Formula  Symmetry  Functional  Result
LiNi<sub>2</sub>As  Fm-3m  r2SCAN meta-GGA  unit-cell volume 178.4 Å³; number of atoms in the cell 16; volume per atom 11.15 Å³
Ta<sub>2</sub>MoFe  Fm-3m  r2SCAN meta-GGA  unit cell volume 247.0 Å³; number of atoms in the cell 16
zircon-type bismuth vanadate  -  DFT (PBE)  unit cell volume 354.1 Å³; number of formula units Z 4
Ti<sub>2</sub>ZnSn  I-4m2  r2SCAN meta-GGA  unit cell volume 139.2 Å³; number of atoms in the cell 8
Ag<sub>3</sub>Cl<sub>2</sub>Br  Immm  DFT (PBE)  unit cell volume (12 atoms) 275.8 Å³; volume per atom 22.98 Å³
paraelectric lithium tantalate  -  r2SCAN meta-GGA  unit-cell volume (hexagonal axes, Z = 6) 318.0 Å³
SnPb  Fm-3m  DFT (PBE)  volume of the unit cell 254.3 Å³; number of formula units Z 4; volume per atom 31.79 Å³
CaCrF5  C2/c  r2SCAN+U  unit cell volume 395.6 Å³; number of atoms in the cell 28
MgTaIrZn  F-43m  MS2  volume of the conventional unit cell (16 atoms) 245.2 Å³; volume per atom 15.32 Å³
W<sub>2</sub>O<sub>3</sub>F<sub>6</sub>  C2  r2SCAN+U+rVV10  unit-cell volume (22 atoms) 281.2 Å³
Hg₆SSeTe₄  P3m1  Stillinger-Weber (force field)  cell volume 373.6 Å³; number of formula units Z 1; volume per atom 31.13 Å³
Ca<sub>5</sub>YbO<sub>6</sub>  C2/m  r2SCAN meta-GGA  volume of the unit cell (24 atoms) 330.7 Å³; volume per atom 13.78 Å³
Hf<sub>3</sub>Al<sub>3</sub>C<sub>5</sub>  P6<sub>3</sub>/mmc  r2SCAN meta-GGA  volume of the unit cell 260.9 Å³; number of formula units Z 2
Ge<sub>2</sub>SeS  Pmc2<sub>1</sub>  HSE06+D3  volume of the conventional unit cell 178.8 Å³; number of formula units Z 2
Zr<sub>2</sub>Be<sub>2</sub>Cl  P6<sub>3</sub>/mmc  r2SCAN meta-GGA  cell volume (Z = 2) 157.6 Å³
MgTa<sub>2</sub>C  R-3m  HSEsol  volume of the conventional unit cell (hexagonal axes, Z = 3) 184.5 Å³
YScO2  R-3m  DFT-LDA  unit-cell volume (hexagonal axes, 12 atoms) 190.4 Å³
SrAs  Immm  r2SCAN meta-GGA  unit-cell volume 262.2 Å³; number of atoms in the cell 8
BiO(NO<sub>3</sub>) (bismuthyl nitrate)  Pcca  r2SCAN+rVV10  unit cell volume 293.0 Å³; number of atoms in the cell 24
Li2AlH5  P4/mmm  r2SCAN meta-GGA  unit-cell volume 79.60 Å³; number of formula units Z 1; volume per atom 9.950 Å³
Pt<sub>5</sub>Rh  P-62m  DFT (PBEsol)  unit cell volume 89.24 Å³; number of formula units Z 1; volume per atom 14.87 Å³
SrCaI<sub>4</sub>  Cmmm  MACE-MPA-0 (machine-learned potential)  unit cell volume 566.2 Å³; number of formula units Z 2
GaAl<sub>3</sub>SbAs<sub>3</sub>  Pmm2  PET-MAD-S 1.6 (machine-learned potential)  conventional cell volume 194.9 Å³; number of formula units Z 1
Li2PtO3  C2/m  r2SCAN meta-GGA  cell volume 222.5 Å³; number of formula units Z 4